[DFT-r2SCAN] Ca2NdMg4Ge4 in Imm2: cell volume (22 atoms) = 496.3 Å³, volume per atom = 22.56 Å³
[PET-OMat-S (machine-learned potential)] LaCuIn2 in Cmcm: cell volume V (Z = 4) = 380.6 Å³
[r2SCANh] Ca3Al2Si3O12 in Ia-3d: unit cell volume (160 atoms) = 1651 Å³
[DFT-r2SCAN] Mn4N3 in I4/mmm: cell volume = 141.5 Å³, number of atoms in the cell = 14
[DFT-PBEsol] Ag2Pb in Fm-3m: unit cell volume (Z = 4) = 283.6 Å³
[PET-OMat-S (machine-learned potential)] LaGeSn in I-4m2: unit cell volume = 333.0 Å³, number of atoms in the cell = 12
[DFT-HSE06] Ti2Si3 in P6_3/mmc: volume of the unit cell (Z = 2) = 163.0 Å³, volume per atom = 16.30 Å³
[r2SCAN+rVV10] 1T-NiTe2 in P-3m1: cell volume V (3 atoms) = 67.95 Å³
[DFT-r2SCAN] Mg2PtGa in P6_3/mmc: unit cell volume = 141.6 Å³, number of formula units Z = 2
[DFT-r2SCAN] Sc4AuZnGa2 in R-3m: unit-cell volume (hexagonal axes) = 452.6 Å³, number of atoms in the cell = 24
[DFT-PBE] BaSrGe2 in Pmmn: cell volume V = 251.1 Å³, number of formula units Z = 2
[vdW-DF3-opt2] Re2S3Se in R3m (remark: doubtful: it relaxed to a cell whose proportions differ from the given one's by over 8%): cell volume V (hexagonal axes) = 644.0 Å³, number of formula units Z = 6
[DFT-HSE06] Al2SnGeSe3S in Cm: cell volume V = 387.5 Å³, number of atoms in the cell = 16
[DFT-r2SCAN] Zr4AgGa in I422: cell volume = 249.4 Å³, number of atoms in the cell = 12
[DFT-HSE06] Sc6Co3In2Ga in Cmmm (remark: doubtful): conventional cell volume = 455.3 Å³, number of atoms in the cell = 24
[PBEsol+U] Ti2N2O in Cmc2_1: unit cell volume = 334.1 Å³, number of atoms in the cell = 20, volume per atom = 16.71 Å³